DFT results

Crystal, Space group, Method, Result
tetragonal BiILaNa, "P4/mmm, tetragonal", DFT (LDA), unit cell volume (Z = 1) 133.3 Å³
rhombohedral AsN3Th3, "R-3, rhombohedral", DFT-r2SCAN, "volume of the unit cell (hexagonal axes, Z = 6) 914.3 Å³"
tetragonal AgNb2Ru, "P4/mmm, tetragonal", r2SCAN+rVV10, volume of the unit cell 64.62 Å³; number of formula units Z 1; volume per atom 16.16 Å³
β-BH4Na, "P42/nmc, tetragonal", SCAN, unit cell volume 104.8 Å³; number of formula units Z 2; volume per atom 8.730 Å³
rhombohedral ClSTa, "R3m, rhombohedral", r2SCAN+rVV10, cell volume (hexagonal axes) 172.6 Å³; number of formula units Z 3; volume per atom 19.18 Å³
hexagonal AlRuY, "P-62m, hexagonal", DFT-r2SCAN, conventional cell volume (Z = 3) 169.4 Å³
tetragonal CaPdZn6, "P4/mmm, tetragonal", DFT-r2SCAN, unit-cell volume 144.1 Å³; number of formula units Z 1; volume per atom 18.02 Å³
marcasite-type As2Ru, "Pnnm, orthorhombic", DFT-r2SCAN, cell volume (6 atoms) 101.3 Å³; volume per atom 16.88 Å³
orthorhombic AsInTe, "Pnma, orthorhombic", DFT-r2SCAN, unit-cell volume (12 atoms) 382.4 Å³
monoclinic Fe3NiPt2, "C2/m, monoclinic", PET-OMat-S (machine-learned potential), unit-cell volume 158.1 Å³; number of atoms in the cell 12
Zr2SnS2Se4, P3m1, rev-vdW-DF2, cell volume V (9 atoms) 220.5 Å³; volume per atom 24.50 Å³
cubic FeMg3O4, "Pm-3m, cubic", r2SCAN+U, unit-cell volume (Z = 1) 76.48 Å³
tetragonal BiCe2O2, "I4/mmm, tetragonal", DFT-PBEsol, unit cell volume (10 atoms) 201.6 Å³; volume per atom 20.16 Å³
trigonal Co2GeSn2, "P-3m1, trigonal", DFT-r2SCAN, unit cell volume 80.75 Å³; number of atoms in the cell 5
tetragonal CaO6Sn2Sr, "P4/mmm, tetragonal", rigid-ion Morse (force field), unit cell volume (10 atoms) 132.0 Å³
rhombohedral F6TiZn, "R-3, rhombohedral", DFT-PBEsol, "unit cell volume (hexagonal axes, Z = 3) 322.6 Å³"
bcc Mo, -, SCAN, unit-cell volume (2 atoms) 31.14 Å³
tetragonal AsNaZn, "P4/nmm, tetragonal", DFT-PBEsol, conventional cell volume 119.7 Å³; number of atoms in the cell 6
triclinic N24P7ReZn16, "P1, triclinic", r2SCANh, unit cell volume 511.2 Å³; number of formula units Z 1; volume per atom 10.65 Å³
Sm2MnIr2, C2/m, PET-OMat-S (machine-learned potential), cell volume V (20 atoms) 421.7 Å³
hexagonal Ga2P2Sr, "P63/mmc, hexagonal", DFT-r2SCAN, unit cell volume 223.6 Å³; number of formula units Z 2; volume per atom 22.36 Å³
orthorhombic Hf2N4TiZr, "Pmmm, orthorhombic", DFT-r2SCAN, cell volume V 89.93 Å³; number of atoms in the cell 8; volume per atom 11.24 Å³
tetragonal GeP, I4mm, DFT-r2SCAN, cell volume 71.52 Å³; number of formula units Z 2; volume per atom 17.88 Å³
monoclinic Bi4LiO14Ta3, "C2/c, monoclinic", DFT-PBEsol, volume of the conventional unit cell (Z = 4) 1180 Å³
orthorhombic HfN4Ti2, "Cmcm, orthorhombic", r2SCAN+rVV10, unit cell volume (28 atoms) 286.2 Å³
orthorhombic BaNiSbSn, "Cmcm, orthorhombic", DFT-HSE06, unit cell volume 416.2 Å³; number of atoms in the cell 16
cubic GePb, "F-43m, cubic", PET-OMat-S (machine-learned potential), cell volume V 268.2 Å³; number of atoms in the cell 8
antifluorite Na2Se, -, DFT-PBEsol, volume of the conventional unit cell 309.1 Å³; number of formula units Z 4
Cd3Hg2S2Te3, Imm2, DFT (LDA), cell volume V (20 atoms) 587.1 Å³
orthorhombic CuFe2LiS3Te, "P2221, orthorhombic", DFT-r2SCAN, volume of the conventional unit cell (16 atoms) 330.6 Å³
rock-salt SrS, Fm-3m, PET-OMAD-S (machine-learned potential), volume of the unit cell 212.7 Å³; number of atoms in the cell 8
monoclinic Cl6LiNaZn2, "C2/c, monoclinic", r2SCAN+rVV10, volume of the conventional unit cell 896.0 Å³; number of atoms in the cell 40